Calculated properties

Mg5Se3S2 (R-3m) | r²SCAN | volume of the conventional unit cell (hexagonal axes) 579.3 Å³ | number of atoms in the cell 30
NiAs-type cobalt monoantimonide (P63/mmc) | r²SCAN | conventional cell volume (Z = 2) 66.08 Å³ | volume per atom 16.52 Å³
cuprous telluride (Cu2Te) (C2/m) | LDA | volume of the conventional unit cell (Z = 4) 212.0 Å³
Ca2Br3I (P-6m2) | SevenNet-0 (machine-learned potential) | unit cell volume 256.7 Å³ | number of formula units Z 1 | volume per atom 42.78 Å³
Sn3SSeTe (I4mm) | PBE | cell volume (Z = 2) 350.9 Å³ | volume per atom 29.24 Å³
LuSe2 (Pma2) | PET-OMAD-S (machine-learned potential) | volume of the unit cell (12 atoms) 259.4 Å³
α-gallium(III) nitride | PBEsol | cell volume V (Z = 2) 45.44 Å³ | volume per atom 11.36 Å³
PtFe5 (R-3m) | PBEsol (remark: not the ground state) | unit-cell volume (hexagonal axes, 18 atoms) 259.8 Å³ | volume per atom 14.44 Å³